{"formula": "Pd3CuAl4 intermetallic", "sg": "R3, No. 146", "case": "(01-12) surface plane, Al termination above PdAl and Pd and, on the other side, Al termination above PdAl and Cu", "xc": "r²SCAN", "average surface energy of the two slab faces [J m-2]": 1.77, "directionally averaged mean tensile surface stress f [N/m]": 1.8}
{"formula": "PtGaCrO6", "sg": "P42nm", "case": "(001) surface, ending in GaO2 over PtO2 and, on the other side, ending in CrO2 over PtO2", "xc": "r²SCAN", "average surface energy of the two slab faces [J m-2]": 1.79, "directionally averaged mean tensile surface stress f [N/m]": 1.5}
{"formula": "Sc8C2N3", "sg": "C2/m", "case": "(001) surface, ending in 3 Sc over Sc and, on the other side, ending in N over 3 Sc", "xc": "r²SCAN", "average surface energy of the two slab faces [J m-2]": 1.82, "directionally averaged mean tensile surface stress f [N/m]": -0.5}
{"formula": "Sc5Ir4Ag", "sg": "P4/mmm", "case": "(100) surface, ending in 4 Ir (out of Ir4Ag) over 5 Sc and, on the other side, ending in Ag (out of Ir4Ag) over 5 Sc", "xc": "r²SCAN", "average surface energy of the two slab faces [J m-2]": 2.26, "directionally averaged mean tensile surface stress f [N/m]": 0.8}
{"formula": "Ba2CaSeO6", "sg": "Fm-3m, No. 225", "case": "(100) surface plane, CaSeO4 termination above O and, on the other side, O termination above 2 Ba", "xc": "r²SCAN", "average surface energy of the two slab faces [J m-2]": 0.97, "E − E_VBM of occupied surface states [eV]": 0.72, "lowest empty surface level below the bottom of the conduction band [eV]": 0.48, "directionally averaged mean tensile surface stress f [N/m]": 1.7}
{"formula": "Ta5Mn intermetallic", "sg": "P4/mmm, No. 123", "case": "(001) surface plane, Ta termination above Mn and, on the other side, Ta termination above Ta and Ta", "xc": "r²SCAN", "average surface energy of the two slab faces [J m-2]": 3.01, "directionally averaged mean tensile surface stress f [N/m]": 2.9}
{"formula": "Y3Ni4B4C3", "sg": "I4/mmm, No. 139", "case": "(101) surface plane, Y termination above Ni, B, C and Y and, on the other side, Ni termination above B, C and Y", "xc": "r²SCAN", "average surface energy of the two slab faces [J m-2]": 2.38, "directionally averaged mean tensile surface stress f [N/m]": 0.8}
{"formula": "Fe2MnAl intermetallic", "sg": "I4mm, No. 107", "case": "(101) surface plane, Mn termination above Fe and, on the other side, Fe termination above Al", "xc": "r²SCAN", "average surface energy of the two slab faces [J m-2]": 2.18, "directionally averaged mean tensile surface stress f [N/m]": 1.7}
{"formula": "SrGaGe (strontium gallium germanide)", "sg": "P63/mmc, No. 194", "case": "(0001) surface plane, Ge termination above Ga and, on the other side, Sr termination above Ge", "xc": "r²SCAN", "average surface energy of the two slab faces [J m-2]": 0.94, "directionally averaged mean tensile surface stress f [N/m]": 0.7}
{"formula": "cubic RbNiF3", "case": "(100) surface plane, RbF termination above NiF2 and, on the other side, NiF2 termination above RbF", "xc": "r2SCAN+U", "average surface energy of the two slab faces [J m-2]": 0.56, "E − E_VBM of occupied surface states [eV]": 0.16, "lowest empty surface level below the bottom of the conduction band [eV]": 0.51, "directionally averaged mean tensile surface stress f [N/m]": 1.2}
{"formula": "C9H11ClCuN6", "sg": "Pmn21, No. 31", "case": "(100) surface plane, H termination above H and N and, on the other side, CuC3N2H3Cl termination above H", "xc": "r2SCAN+rVV10", "average surface energy of the two slab faces [J m-2]": 0.27, "lowest empty surface level below the bottom of the conduction band [eV]": 0.86, "directionally averaged mean tensile surface stress f [N/m]": 0.4}
{"formula": "Sr6Al7O16 (strontium aluminum oxide)", "sg": "I-43d, No. 220", "case": "(110) surface plane, a half layer of O termination above Sr, AlO, SrO (out of SrO2) and O and, on the other side, O (out of SrO2) termination above a half layer of O and Sr2Al", "xc": "r²SCAN", "average surface energy of the two slab faces [J m-2]": 1.20, "directionally averaged mean tensile surface stress f [N/m]": 0.4}
{"formula": "ZnSnAsP", "sg": "I212121, No. 24", "case": "(101) surface plane, a half layer of P termination above Zn", "xc": "r²SCAN", "average surface energy of the two slab faces [J m-2]": 0.78, "directionally averaged mean tensile surface stress f [N/m]": 1.1}
{"formula": "Sc3AlO (scandium aluminum oxide)", "sg": "Pm-3m, No. 221", "case": "(100) surface plane, Sc2O termination above ScAl and, on the other side, ScAl termination above Sc2O", "xc": "r²SCAN", "average surface energy of the two slab faces [J m-2]": 1.31, "directionally averaged mean tensile surface stress f [N/m]": 2.1}
{"formula": "Ca5Sb3 (calcium antimonide)", "sg": "P63/mcm, No. 193", "case": "(0001) surface plane, Ca3Sb3 termination above 2 Ca and, on the other side, 2 Ca termination above Ca3Sb3", "xc": "r2SCAN+rVV10", "average surface energy of the two slab faces [J m-2]": 0.72, "directionally averaged mean tensile surface stress f [N/m]": 0.2}
{"formula": "MgGa2V3O8", "sg": "C2/m", "case": "(001) surface, ending in Mg over Ga and, on the other side, ending in Ga over 4 O", "xc": "r²SCAN", "average surface energy of the two slab faces [J m-2]": 1.51, "directionally averaged mean tensile surface stress f [N/m]": -0.4}
{"formula": "Bi2Ge3Te6", "sg": "R3m, No. 160", "case": "(01-15) surface plane, Ge termination above Te, Te, Bi and Te and, on the other side, Ge termination above Te, Te, Bi and Ge", "xc": "r2SCAN+rVV10", "average surface energy of the two slab faces [J m-2]": 0.42, "directionally averaged mean tensile surface stress f [N/m]": 0.6}
{"formula": "Fe6GeSi", "sg": "P4/mmm", "case": "(100) surface, ending in Fe3Si over Fe3Ge and, on the other side, ending in Fe3Ge over Fe3Si", "xc": "r²SCAN", "average surface energy of the two slab faces [J m-2]": 1.82, "directionally averaged mean tensile surface stress f [N/m]": 1.9}
{"formula": "AsTeSe4", "sg": "C2/m, No. 12", "case": "(11-1) surface plane, AsTe termination above Se and, on the other side, Se termination above Se and Se", "xc": "r2SCAN+rVV10", "average surface energy of the two slab faces [J m-2]": 0.28, "directionally averaged mean tensile surface stress f [N/m]": -1.2}
{"formula": "C14 Laves phase MgZn2", "case": "(10-11) surface plane, a half layer of Mg termination above 2 Zn and, on the other side, a half layer of Mg termination above MgZn", "xc": "r²SCAN", "average surface energy of the two slab faces [J m-2]": 1.03, "directionally averaged mean tensile surface stress f [N/m]": 1.7}
{"formula": "HgCdSeS", "sg": "R3m, No. 160", "case": "(01-18) surface plane, HgCdSeS termination above HgCdSeS", "xc": "r2SCAN+rVV10", "average surface energy of the two slab faces [J m-2]": 0.40, "directionally averaged mean tensile surface stress f [N/m]": 0.3}
{"formula": "Mn2Fe3Ga3 intermetallic", "sg": "Pmmm, No. 47", "case": "(001) surface plane, Mn termination above Ga and, on the other side, FeGa termination above Mn", "xc": "r²SCAN", "average surface energy of the two slab faces [J m-2]": 1.32, "directionally averaged mean tensile surface stress f [N/m]": 3.3}
{"formula": "FeTa3S6 (iron tantalum sulfide)", "sg": "P6322, No. 182", "case": "(10-11) surface plane, Ta termination above S, S, Ta, S, S, Ta, S, S, Ta, S and Fe and, on the other side, S termination above S, Ta, S and Fe", "xc": "r²SCAN", "average surface energy of the two slab faces [J m-2]": 1.32, "directionally averaged mean tensile surface stress f [N/m]": 0.6}
{"formula": "Sr2MgReO6 (strontium magnesium rhenium oxide)", "sg": "C2/m, No. 12", "case": "(20-1) surface plane, Mg termination above SrO2 and, on the other side, SrO2 termination above O", "xc": "r²SCAN", "average surface energy of the two slab faces [J m-2]": 1.39, "directionally averaged mean tensile surface stress f [N/m]": -0.3}